First-principles data

Ba₄MgSn (space group No. 123) by HISS => bulk modulus 14 GPa
TaCu3 (space group Pm-3m), on the lattice of VCu3 by HSE06 (remark: without LO-TO splitting) => highest optical phonon frequency at Γ 168 cm^-1
Ba₃V₂O₈(011̄2) covered by NaF(100) by r2SCAN+rVV10 => work of separation 0.440 J m-2, shortest interatomic distance across the interface 2.23 Å, potential step due to the interface dipole -0.226 eV
Ti₆N₇ (space group No. 143), NSP calculation by r²SCAN => average volume per atom 10.1 A^3/atom
clinopyroxene ZnSiO3 (space group C2/c), interstitial O by HSE06 => (+1/0) level relative to the valence band maximum 1.17 eV, (+1/0) level's depth below the conduction band minimum 4.38 eV, (0/-2) level relative to the valence band maximum 2.78 eV, (0/-2) level's depth below the conduction band minimum 2.77 eV
Bi₂AsS₂ (space group No. 12) by HSE06 with spin–orbit coupling => σ/τ (undoped, 300 K) 0.14 ×10¹⁸ per Ω m s, σ/τ (undoped, 600 K) 1.1 ×10¹⁸ per Ω m s, σ/τ (undoped, 900 K) 2.8 ×10¹⁸ per Ω m s
MgSn2O5 (space group Cmcm), Fe on Sn's site, in the growth that favours it most by r2SCAN with HSE06 band edges (remark: further charges may be stable) => defect formation energy of the +1 charge state for EF at the valence band edge -0.19 eV, defect formation energy of the 0 charge state for EF at the valence band edge 1.16 eV, defect formation energy of the -1 charge state for EF at the valence band edge 3.28 eV
trigonal GeO₂(101̄0) covered by TaSi₂(0001) by r2SCAN+rVV10 => shortest interatomic distance across the interface 1.70 Å
R-3m MgB9N(0001) on P42/mnm MgF2(101) by r2SCAN+rVV10 with HSE06 band edges => valence-band edge of MgB₉N above that of MgF₂ 5.33 eV, conduction-band edge of MgB₉N above that of MgF₂ -1.95 eV
NdYS₃ (space group No. 62) by HSE06 (remark: 4f levels left out) => computed minimum vertical gap between the valence and conduction bands 1.53 eV
Mg₂ZrZn (space group No. 47) by r²SCAN => mean atoms-in-molecules (AIM) charge on Zr -0.06 e, mean atoms-in-molecules (AIM) charge on Zn -1.99 e
SmIrSi3 (space group I4mm) by HSE06 => thermopower S (undoped, T = 300 K) 4 μV K⁻¹, thermopower S (undoped, T = 600 K) 6 μV K⁻¹, thermopower S (undoped, T = 900 K) 7 μV K⁻¹